Crystal; Theory; Remark; Result
BaF2(111) [Fm-3m]/KBrO3(11-20) [R3m] interface; r2SCAN+rVV10 with HSE06 band edges; -; "Ev(BaF2) - Ev(KBrO3) -2.10 eV; Ec(BaF2) - Ec(KBrO3) 1.95 eV"
NaF(100) [Fm-3m]/SrO2(001) [I4/mmm] interface; r2SCAN+rVV10 with HSE06 band edges; -; "Ev(NaF) - Ev(SrO2) -2.78 eV; Ec(NaF) - Ec(SrO2) 1.35 eV"
I4/mmm La2O2Te(103) on Pm-3m RbCaF3(110); r2SCAN+rVV10 with HSE06 band edges; -; "Ev(La2O2Te) - Ev(RbCaF3) 5.40 eV; Ec(La2O2Te) - Ec(RbCaF3) -0.698 eV"
GaSe(0001) [P-6m2]/WSe2(0001) [P6_3/mmc] interface; r2SCAN+rVV10 with HSE06 band edges; this method missed its lab check; "Ev(GaSe) - Ev(WSe2) -0.35 eV; Ec(GaSe) - Ec(WSe2) 0.01 eV"
F-43m InAs(110) on R-3m CuGaO2(01-12); r2SCAN+rVV10 with HSE06 band edges; -; "Ev(InAs) - Ev(CuGaO2) 0.692 eV; Ec(InAs) - Ec(CuGaO2) -1.46 eV"
CdTe(110) [F-43m]/RbNdSe2(10-14) [R-3m] interface; r2SCAN+rVV10 with HSE06 band edges; 4f levels left out; "Ev(CdTe) - Ev(RbNdSe2) 0.33 eV; Ec(CdTe) - Ec(RbNdSe2) -0.88 eV"
BiFeO3(11-20) [R3c]/Ca3WO6(010) [P2_1/c] interface; r2SCAN+rVV10 with HSE06 band edges; -; "Ev(BiFeO3) - Ev(Ca3WO6) 1.07 eV; Ec(BiFeO3) - Ec(Ca3WO6) -0.17 eV"
InGaP2(112) [P-4m2] [zincblende (110)]/AlInAs2(100) [P-4m2] [zincblende (110)] interface, lattice match 4; r2SCAN+rVV10 with HSE06 band edges; not checked against measurements; "Ev(InGaP2) - Ev(AlInAs2) -0.27 eV; Ec(InGaP2) - Ec(AlInAs2) 0.12 eV"
Ba2NF(10-11) [R-3m]/BaGeF6(01-12) [R-3m] interface; r2SCAN+rVV10 with HSE06 band edges; -; "Ev(Ba2NF) - Ev(BaGeF6) 6.71 eV; Ec(Ba2NF) - Ec(BaGeF6) -0.01 eV"
CeO2(111) [Fm-3m]/Sr2NI(0001) [R-3m] interface; r2SCAN+rVV10 with HSE06 band edges; -; "Ev(CeO2) - Ev(Sr2NI) -0.61 eV; Ec(CeO2) - Ec(Sr2NI) 0.06 eV"
P-3m1 La2O3(01-11) on P21/c Bi2O3(010); r2SCAN+rVV10 with HSE06 band edges; -; "Ev(La2O3) - Ev(Bi2O3) -0.668 eV; Ec(La2O3) - Ec(Bi2O3) 1.55 eV"
NaBr(100) [Fm-3m]/AlSb(110) [F-43m] interface; r2SCAN+rVV10 with HSE06 band edges; -; "Ev(NaBr) - Ev(AlSb) -3.14 eV; Ec(NaBr) - Ec(AlSb) 0.642 eV"
I4/mmm CsAuCl3(001) on P21/c TaON(100); r2SCAN+rVV10 with HSE06 band edges; -; "Ev(CsAuCl3) - Ev(TaON) 1.97 eV; Ec(CsAuCl3) - Ec(TaON) -0.272 eV"
ScTaO4(010) [P2/c]/ZnSiO3(110) [C2/c] interface; r2SCAN+rVV10 with HSE06 band edges; -; "Ev(ScTaO4) - Ev(ZnSiO3) 0.42 eV; Ec(ScTaO4) - Ec(ZnSiO3) 0.67 eV"
MgF2(100) [P4_2/mnm]/TeO2(101) [P4_12_12] interface; r2SCAN+rVV10 with HSE06 band edges; -; "Ev(MgF2) - Ev(TeO2) -3.93 eV; Ec(MgF2) - Ec(TeO2) 1.58 eV"
La2Hf2O7(110) [Fd-3m]/ScNiSb(110) [F-43m] interface; r2SCAN+rVV10 with HSE06 band edges; -; "Ev(La2Hf2O7) - Ev(ScNiSb) -3.90 eV; Ec(La2Hf2O7) - Ec(ScNiSb) 1.64 eV"